Simulation summary

[r2SCAN+rVV10] BiIn2Te4 (P4/nnc), (110) surface, ending in half a plane of Bi over Te, from the bulk band edges: surface electron affinity = 3.8 eV
[r2SCAN] (10-11)-oriented rhombohedral RuSr4O6 surface (R-3c, rhombohedral), Sr termination above O, from the bulk band edges: surface electron affinity = 2.2 eV
[rev-vdW-DF2] Pb2SeTe, two-dimensional crystal: electron affinity = 3.7 eV